{"formula": "MgAgAs-type ErPdSb", "xc": "r²SCAN + spin-orbit coupling", "remark": "The undoped crystal's own electrons and holes change the coefficient by 10 μV/K or more up to 10¹⁸ per cm³ at 300 K, up to 10¹⁹ at 600 K and up to 10²⁰ at 900 K, and the second set's often at heavier doping and lower temperature too. Those values hang on the gap, and on giving electrons and holes the same relaxation time. In the DFT code and without spin-orbit coupling, HSE06 gives these bands a gap of 0.43 eV", "undoped conductivity σ divided by scattering time τ at 300 K [×10¹⁸ per Ω m s]": 0.067, "undoped conductivity σ divided by scattering time τ at 600 K [×10¹⁸ per Ω m s]": 1.3, "undoped conductivity σ divided by scattering time τ at 900 K [×10¹⁸ per Ω m s]": 4.3}
{"formula": "NHS7", "sg": "Pnma", "xc": "r²SCAN+rVV10", "mean atoms-in-molecules (AIM) basin volume for N [Å^3]": 13.8, "mean atoms-in-molecules (AIM) basin volume for H [Å^3]": 3.0, "mean atoms-in-molecules (AIM) basin volume for S [Å^3]": 25.2}
{"formula": "TaCrB4", "sg": "P6/mmm, #191", "xc": "r²SCAN", "volume per atom [A^3/atom]": 8.6}
{"formula": "MnPtNi4", "sg": "Cmmm, #65", "xc": "AM05", "computed energy gap [eV]": 0.00}
{"formula": "TlSb3F18", "sg": "P-3, #147", "xc": "r²SCAN+rVV10 shifted to the HSE06 gap", "E_onset (direct absorption, α = 1/μm) [eV]": 5.16, "computed absorption onset energy minus bandgap [eV]": 0.23, "E_onset (direct absorption, α = 10/μm) [eV]": 5.67, "absorption coefficient at 589 nm from direct transitions [per μm]": 0.00, "theoretical maximum power conversion efficiency of a 0.5 μm thick solar cell from direct absorption [%]": 0.0}
{"formula": "GeNb3S6", "sg": "P6_3/mcm, #193", "xc": "r²SCAN", "compression modulus [GPa]": 69}
{"formula": "MgRuTeO6", "sg": "P42nm", "xc": "r²SCAN", "Néel temperature [K]": 22, "mean-field estimate of the ordering temperature [K]": 34, "Curie–Weiss θ [K]": -69, "magnon band width [meV]": 11, "largest spin-wave velocity [km/s]": 5.0, "spin-wave velocity along the slowest direction [km/s]": 3.7}
{"formula": "AgVP2S6", "sg": "P2/c", "case": "(100) surface, ending in S over 2 S, from the bulk band edges", "xc": "HSE", "E_vac − E_CBM [eV]": 5.03}